{"formula": "Mn2OsAl3", "sg": "P4/mmm", "xc": "DFT-r2SCAN", "remark": "doubtful", "cell volume V (6 atoms) [Å³]": 82.24}
{"formula": "InCuO", "sg": "P-42m", "xc": "DFT-PBEsol", "volume of the unit cell (Z = 4) [Å³]": 202.3, "volume per atom [Å³]": 16.86}
{"formula": "Tl4SmDy3S8", "sg": "R-3m", "xc": "r²SCAN+rVV10", "unit cell volume (hexagonal axes, Z = 3) [Å³]": 1245}
{"formula": "BiHg2TaO3F3", "sg": "Pc", "xc": "r²SCAN+rVV10", "volume of the unit cell (Z = 2) [Å³]": 302.8}